DFT results

NdBO3(100)/trigonal SiO2(10-10) heterojunction by r²SCAN+rVV10 with HSE06 band edges (remark: 4f levels left out) => valence offset (film less substrate) 1.18 eV, conduction offset (film less substrate) -0.264 eV
F-43m AlSb(110) on F-43m ScNiBi(110) by r²SCAN+rVV10 with HSE06 band edges => valence offset (film less substrate) -1.14 eV, conduction offset (film less substrate) 0.214 eV
tetragonal HfO2(100)/SrZrN2(10-14) heterojunction by r²SCAN+rVV10 with HSE06 band edges => valence offset (film less substrate) -2.22 eV, conduction offset (film less substrate) 2.93 eV
SiGe(110)/Ga2AsP(100) [zincblende (110)] heterojunction by r²SCAN+rVV10 with HSE06 band edges => valence offset (film less substrate) 0.465 eV, conduction offset (film less substrate) -0.287 eV